Compound  Symmetry  Theory  Result
Eu4H3Cl5  P-42m, tetragonal  DFT-PBE  cell volume (12 atoms) 253.2 Å³
Li8CrO6  R-3  DFT-PBEsol  cell volume (hexagonal axes, 45 atoms) 358.4 Å³
HfTaSi  Ima2, orthorhombic  DFT-PBEsol  cell volume (Z = 4) 202.3 Å³
Li2Cd2NP  R3m, rhombohedral  DFT-PBEsol  cell volume (hexagonal axes, 18 atoms) 277.1 Å³
Ba2Pt3SbO12  R-3m, rhombohedral  DFT-r2SCAN  cell volume (hexagonal axes, 54 atoms) 758.2 Å³
WRuIrCo  Pmmm, orthorhombic  MACE-MPA-0 (machine-learned potential)  cell volume 54.56 Å³; number of atoms in the cell 4
NaGaTe2  I4/mcm, tetragonal  r2SCAN+rVV10  cell volume (Z = 4) 453.1 Å³
BaZnBiBr  R-3m, rhombohedral  PET-OMAD-S (machine-learned potential)  cell volume (hexagonal axes) 794.9 Å³; number of atoms in the cell 24